Compound & Space group & Theory & Result \\
\hline
Zr$_2$NiGa$_3$ & Cm & r²SCAN & resistivity times mean free path along worst axis 22.5 ×10⁻¹⁶ Ω m² \\
BaAuGa$_2$Si & Imm2 & r²SCAN & electrons per atom (filled shells, Ba 5p) 5.9; band centre from the Fermi level (filled shells, Ba 5p) -13.40 eV; electrons per atom (filled shells, Au 5d) 9.6; band centre from the Fermi level (filled shells, Au 5d) -4.92 eV; electrons per atom (filled shells, Ga 4s) 1.2; band centre from the Fermi level (filled shells, Ga 4s) -6.42 eV \\